Computed values

r2SCAN run on beryllium phosphide BeP₂ (P4₁2₁2) (remark: without LO-TO splitting) finished: top zone-centre optical mode = 627 cm⁻¹
HSE06 run on BaMgOPo (P6₃mc), (0001) biaxial strain, ε = +1% (remark: without LO-TO splitting) finished: top zone-centre optical mode = 635 cm⁻¹
PET-OMat-S (machine-learned potential) run on intermetallic ZrIrCoAl (F4̄3m) (remark: without LO-TO splitting) finished: top zone-centre optical mode = 272 cm⁻¹
r2SCAN run on strontium zinc titanium sulfide Sr₂ZnTiS₅ (Cmc2₁) (remark: has imaginary modes; without LO-TO splitting) finished: top zone-centre optical mode = 363 cm⁻¹
r2SCAN run on lead zirconium oxide PbZrO₃ (Amm2) (remark: has imaginary modes; without LO-TO splitting) finished: top zone-centre optical mode = 556 cm⁻¹
r2SCAN run on barium zinc rhenium oxide Ba₂ZnReO₆ (Fm3̄m) (remark: has imaginary modes; without LO-TO splitting) finished: top zone-centre optical mode = 790 cm⁻¹
CHGNet 0.3.0+D3(BJ) (machine-learned potential) run on lead cadmium iodide Pb₂CdI₆ (P3̄1m) (remark: without LO-TO splitting) finished: top zone-centre optical mode = 96 cm⁻¹
r2SCAN run on YAl3N4 (Pmm2) (remark: without LO-TO splitting) finished: top zone-centre optical mode = 776 cm⁻¹
EAM (force field) run on intermetallic TaTiMo₂ (Cmmm) (remark: without LO-TO splitting) finished: top zone-centre optical mode = 273 cm⁻¹
r2SCAN+rVV10 run on strontium cadmium arsenide SrCd₂As₂ (P3̄m1) (remark: without LO-TO splitting) finished: top zone-centre optical mode = 170 cm⁻¹
r2SCAN run on strontium silver titanium fluoride SrAg₂TiF₈ (P2/m) (remark: without LO-TO splitting) finished: top zone-centre optical mode = 590 cm⁻¹
MACE-MPA-0 (machine-learned potential) run on lead tin mercury telluride Pb₃SnHg₂Te₆ (Cmmm) (remark: without LO-TO splitting) finished: top zone-centre optical mode = 99 cm⁻¹
Stillinger-Weber (force field) run on CdZn4S2Se3 (R3m) (remark: without LO-TO splitting) finished: top zone-centre optical mode = 434 cm⁻¹
r2SCAN+rVV10 run on NaTlAc2Te4 (P2/m) (remark: without LO-TO splitting) finished: top zone-centre optical mode = 127 cm⁻¹
MACE-MPA-0 (machine-learned potential) run on GeHfO₃ (R3m) (remark: without LO-TO splitting) finished: top zone-centre optical mode = 584 cm⁻¹
r2SCAN run on Ni3AgN (Pm-3m), +3% biaxial strain in the (001) plane (remark: without LO-TO splitting) finished: top zone-centre optical mode = 643 cm⁻¹